compound	space group	case	method	remark	result
In5P2Sb3	No. 8	substitutional lead on the indium site (site 3 of 5), 1 in 15	r²SCANh	-	calculated electronic gap between occupied and empty levels 0.000 eV
PdZn2O4	No. 74	mobile holes (h⁺)	r²SCAN + SOC	The undoped crystal's own electrons and holes change the coefficient by 10 μV/K or more up to 10¹⁸ per cm³ at 300 K, up to 10²⁰ at 600 K and up to 10²⁰ at 900 K, and the second set's often at heavier doping and lower temperature too. Those values, of which some even have their sign reversed, hang on the gap, and on giving electrons and holes the same relaxation time. r2SCAN usually makes a gap too narrow. HSE06 gives these bands a gap of 1.53 eV	thermopower S with 1e+18 carriers/cm³ at 900 K -128 uV/K; thermopower S with 1e+19 carriers/cm³ at 900 K -104 uV/K; thermopower S with 1e+20 carriers/cm³ at 900 K 115 uV/K; thermopower S with 1e+21 carriers/cm³ at 900 K 155 uV/K
Ga2CuLiSe4	No. 82	+1.5% uniaxial strain along [110]	GGA-PBEsol	-	lowest optical phonon frequency at Γ (imaginary shown as negative) 62.68 1/cm
MoTaS2Se2	No. 156	substitutional iodine on the selenium site (site 1 of 4), 1 in 12	PBEsol+DMFT	-	long-time d-shell moment in the paramagnet (maximum over sites) 0.219 μB; maximum instantaneous local moment of a d shell 1.779 μB
Pd14CrTe	No. 123	neutral palladium monovacancy (site 2 of 5), 32-atom cell, from the pure elements	r²SCAN+rVV10	-	formation energy E_f 1.37 eV
zinc silicate phase II	-	substitutional lithium on the zinc site	r²SCAN with HSE06 band edges	further charges may be stable	PL FWHM (300 K, electron capture, initial charge 0) 0.74 eV
GaPd3Y2Ge4	No. 115	-	r2SCAN meta-GGA	-	Ga 4p PDOS per atom integrated over occupied states 2.2; mean energy of the filled gallium 4p states measured from the Fermi level -4.65 eV; Ge 4s PDOS per atom integrated over occupied states 1.3; mean energy of the filled germanium 4s states measured from the Fermi level -9.15 eV; Ge 4p PDOS per atom integrated over occupied states 2.9; mean energy of the filled germanium 4p states measured from the Fermi level -3.66 eV
Co2MgF6	No. 146	-	r²SCAN+U	-	rigidity modulus 31.9 GPa; Young's modulus of elasticity 83.2 GPa; Poisson coefficient 0.30; mass density 3.87 g/cm3; bulk modulus B 69.7 GPa; AU 0.15
C16H12CoN8	No. 2	-	r²SCAN+rVV10	-	enthalpy of formation 0.05 eV atom⁻¹
YCI	No. 12	-	r²SCAN, for the best-conducting or the mean polarisation	-	lowest plasmon energy (best-conducting or mean polarization) 2.31 eV
CaCuSi	Imm2	-	r2SCAN meta-GGA	-	calculated energy gap 0.00 eV
C12H12Br2CdN2O2	No. 2	-	r²SCAN+rVV10	-	mean Bader atomic volume of nitrogen 14.4 Å^3; mean Bader atomic volume of hydrogen 5.8 Å^3; mean Bader atomic volume of cadmium 16.4 Å^3; mean Bader atomic volume of carbon 8.6 Å^3; mean Bader atomic volume of oxygen 14.1 Å^3; mean Bader atomic volume of bromine 33.7 Å^3
AuY2Si3	No. 69	-	r2SCAN meta-GGA	-	g(EF) 0.32 per eV per atom
AuNa5As2	No. 166	-	r²SCAN + SOC	-	magnitude of the valence-band spin splitting 0.00 meV; valence-band linear Rashba/Dresselhaus spin-splitting coefficient 0.00 eV Å; CB spin splitting 0.00 meV; conduction-band spin-splitting coefficient α 0.00 eV Å
Cr3SiTe4	No. 65	no spin	r2SCAN meta-GGA	-	mass density 5.46 g/cm3; crystal binding energy relative to isolated atoms 2.76 eV atom⁻¹; N(EF) 0.924 per eV per atom
CdMgSe2	No. 160	-	GGA-PBEsol	-	calculated minimum direct energy gap 1.250 eV